With GGA-PBEsol, we obtain for AgAl3 (Cmmm) a unit cell volume of 130.3 Å³, a number of formula units Z of 2 and a volume per atom of 16.29 Å³.